α-Cu2As2O7
functional: r²SCAN
energy above hull: 1 meV/atom
cohesive energy: 4.15 eV/atom
density: 4.67 g/cm³
experiment: Cu2As2O7 (monoclinic): density 4.67 g/cm³

Pt5Pd2Zr in No. 139
functional: r²SCAN
states at Fermi level with spin-orbit coupling: 1.03 per eV per atom

AlSiAsO5 in No. 12
functional: r²SCAN
volume: 13 Å³ per atom

Co4ScSi2 in No. 136
functional: r²SCAN
formation energy: -0.5 eV per atom

Bi2CaO4 in No. 166, 2D slab, 1 layer
functional: r2SCAN+rVV10
cleavage energy: 0.3 J/m²

MnLaN3 in No. 2
functional: r²SCAN
mean spins with what they induce (Mn): 2.51 μB

GaAuS2 in No. 72
functional: r2SCANh
static dielectric constant: 7

amorphous Ta0.74Hf0.26Ox
functional: r²SCAN
remark: a learned potential made the glass
static dielectric constant: 20.2